| Compound | Symmetry | Case | Functional | Remark | Result |
|---|---|---|---|---|---|
| RbFeMo$_{2}$O$_{8}$ | No. 164 | - | r2SCAN+U | - | ρ 3.63 g cm⁻³; E$_{compound}$ − E$_{competing}$ phases -9 meV atom⁻¹ |
| BaYAuTe$_{3}$ | No. 11 | - | HSE06 hybrid DFT | - | computed bandgap 0.90 eV |
| tetragonal InPS$_{4}$(100)/titanium dioxide (100) (P4$_{2}$/mnm) interface | - | - | r2SCAN+rVV10 | - | interfacial work of separation 0.380 J m⁻²; shortest nearest-neighbour distance across the interface 2.14 Å; interface dipole potential step ΔV -0.306 eV |
| hexagonal PdTe | - | isolated Mn solute atom | r2SCAN meta-GGA | it replaces Pd | enthalpy of solution at saturation 0.39 eV; solute misfit volume 3.6 Å³ per solute atom; magnetic moment of the solute atom 4.1 μ_B |
| tetragonal Si$_{3}$Ge(210) [diamond structure (310)]/tetragonal silver aluminum selenide (110) interface | - | - | r2SCAN+rVV10 with HSE06 band edges | - | valence band offset of Si$_{3}$Ge with respect to AgAlSe$_{2}$ 1.15 eV; conduction band offset of Si$_{3}$Ge with respect to AgAlSe$_{2}$ -0.333 eV |
| NaLiTe | No. 189 | - | GGA-PBEsol | - | lowest ω$_{opt}$(Γ) (< 0 if imaginary) 69.86 cm^-1; average high-frequency dielectric constant 5.593; isotropically averaged refractive index n(λ → ∞) 2.365; optical birefringence (extraordinary minus ordinary) -0.026 |
| Ta$_{2}$CAs (0001) surface | No. 194 | - | RPBE | - | CO adsorption energy (RPBE) -1.10 eV |
| quadruple perovskite LaMn$_{3}$Cr$_{4}$O$_{12}$ | - | - | r2SCAN+U | - | V$_{zz}$(La) 0.00 ×10²¹ V/m²; V$_{zz}$(Mn) 9.41 ×10²¹ V/m²; EFG asymmetry parameter η at the Mn site 0.26; Mn quadrupolar coupling constant C$_{Q}$ (absolute value) 75.1 MHz; Mn NQR frequency ν$_{NQR}$ (highest line) 22.2 MHz; V$_{zz}$(Cr) -0.125 ×10²¹ V/m² |
| Lu3TiSn2N2 | P3m1 | - | HSE06 hybrid DFT | - | volume 17.8 Å³/atom |
| pauflerite (VO(SO$_{4}$)) | - | at T = 300 K | r2SCAN+U | - | ω at 50% κ$_{ph}$ accumulation 77 cm^-1; ω at 90% κ$_{ph}$ accumulation 361 cm^-1 |
| MgCd$_{2}$Se$_{3}$ (010) surface | No. 44 | CdSe termination above MgSe, from the bulk band edges | r2SCAN+rVV10 | - | surface ionization energy 6.36 eV |
| CdSbP | No. 91 | temperature: 300 | Boltzmann equation in r2SCAN | - | κ$_{l}$,avg (300 K, phonon BTE, r2SCAN) 2.25 W/(m·K); minimum over directions of the lattice thermal conductivity κ$_{l}$ at room temperature from r2SCAN Boltzmann transport 1.72 W/(m·K); ratio of κ$_{L}$ in the most conductive direction to that in the least conductive at room temperature (Boltzmann transport, r²SCAN) 1.92; mean phonon Γ/ω at room temperature (r2SCAN BTE) 2.87 %; relative coherence contribution to the lattice thermal conductivity at room temperature (BTE, r2SCAN) 4.97 % |
| VCrAl | No. 164 | double counting: fixed, bands: r2scan, kelvin: 600 | r2SCAN+DMFT at 600 K with a fixed double counting | - | percentage of magnetic-ion-derived states at the poorer edge of the DMFT gap E$_{g}$, reported as 0 if E$_{g}$ is zero or set by a wide band 0.00 % |
| BiGaSbO6 | P-31c | - | r2SCAN meta-GGA | - | λ$_{dip}$ (reflectance) 410 nm; dip reflectance 8 % |
| HfCl (103) surface | No. 129 | - | r2SCAN+D4 | perhaps lowered by a distortion | surface energy σ 0.24 J m⁻² |
| Mn(NH$_{2}$SO$_{3}$)$_{2}$·4H$_{2}$O | No. 14 | - | r2SCAN+U+rVV10 | - | electron effective mass at 15° from the c axis 0.50 m_e; m$_{e}$* perpendicular to that axis 0.51 m_e |